DFT results

BiO16Sb7Zn4 [P1, triclinic] by r2SCAN+rVV10 → cell volume 449.1 Å³, number of atoms in the cell 28
EuSbO4 [P2/c] by r2SCAN → unit cell volume (Z = 2) 158.2 Å³
Ge4SSnTe4 [Cm, monoclinic] by PET-OMat-S (machine-learned potential) (remark: doubtful) → conventional cell volume 558.1 Å³, number of atoms in the cell 20
NiNaF3 [Pm-3m] by r2SCAN (remark: doubtful) → cell volume V 58.57 Å³, number of atoms in the cell 5
tungsten(IV) oxide [P6_3/mmc, hexagonal] by optB88-vdW → volume of the unit cell 69.38 Å³, number of atoms in the cell 6, volume per atom 11.56 Å³
Au8PdS16Sc7 [C2/m, monoclinic] by r2SCANh → volume of the unit cell 1436 Å³, number of atoms in the cell 64
YMnFeO5 [Pbam] by r2SCAN+U → unit-cell volume 354.2 Å³, number of formula units Z 4, volume per atom 11.07 Å³
BaAg2SnSe3Te [P1] by r2SCAN → cell volume V 241.1 Å³, number of formula units Z 1, volume per atom 30.14 Å³
H4PbNCl3 [R3] by LDA → unit cell volume (hexagonal axes, 27 atoms) 487.0 Å³
Fe4Ir [I4/m] by PET-OMat-S (machine-learned potential) → conventional cell volume (Z = 2) 123.6 Å³
Pt2RbS3 [R-3m, rhombohedral] by HSEsol → unit cell volume (hexagonal axes, Z = 6) 857.2 Å³
ruthenium tetraphosphide [C222_1, orthorhombic] by OFR2 → conventional cell volume (20 atoms) 309.3 Å³, volume per atom 15.47 Å³